Calculated properties

Y2Co2Ag in Cmmm by DFT-r2SCAN => bulk modulus 75 GPa
IrScO4 in P21/c by DFT-r2SCAN => bulk modulus 193 GPa
InScF6 in R-3 by DFT-r2SCAN => bulk modulus 13 GPa
Pt8Si in I4/mmm by DFT-r2SCAN => bulk modulus 267 GPa
Ga6V2Hf3 in Pmmn by DFT-r2SCAN => bulk modulus 123 GPa
In2Al2N3Sb in C2 by PET-OMAD-S (machine-learned potential) => bulk modulus 112 GPa
ZrTh2O6 in P-3m1 by DFT-PBEsol => bulk modulus 211 GPa
hcp Cd by B3LYP => bulk modulus 32 GPa [experiment: bulk modulus 46.7 GPa (300 K)]